Calculated properties

Compound  Space group  System  Method  Average distance d$_{avg}$ from Pt to the 12 nearest atoms [Å]  Average distance d$_{avg}$ from Ni to the 12 nearest atoms [Å]
Mo$_{2}$NiPt intermetallic  P2/m  4/4 SL  r2SCAN meta-GGA  2.742  2.675